Calculated properties

| crystal | space group | theory | result |
|---|---|---|---|
| Li$_{3}$Ca$_{2}$Ni$_{3}$N$_{3}$ | Pmmm | r²SCAN | volume of the unit cell 150.8 Å³; number of atoms in the cell 11; volume per atom 13.71 Å³ |
| MgY$_{2}$NiCu | Cmmm | LDA | volume of the unit cell (20 atoms) 388.4 Å³ |
| Ba$_{2}$LuNbO$_{6}$ | I4/m | r²SCAN | volume of the unit cell (Z = 2) 294.8 Å³ |
| LaIr$_{2}$B$_{2}$N | I4/mmm | SCAN+rVV10 | volume of the unit cell 149.9 Å³; number of formula units Z 2; volume per atom 12.49 Å³ |
| KHgAs | P6$_{3}$/mmc | PET-MAD-S 1.6 (machine-learned potential) | volume of the unit cell 178.4 Å³; number of formula units Z 2 |
| Cs$_{3}$Rb$_{2}$AuBi$_{2}$ | R-3m | BEEF-vdW | volume of the unit cell (hexagonal axes) 1191 Å³; number of formula units Z 3 |
| Pd$_{2}$CoNiSb$_{8}$ | P-1 | r²SCAN | volume of the unit cell 260.5 Å³; number of formula units Z 1 |
| Ag$_{2}$SnSSe$_{2}$ | Cmc2$_{1}$ | SOGGA | volume of the unit cell 606.4 Å³; number of formula units Z 4 |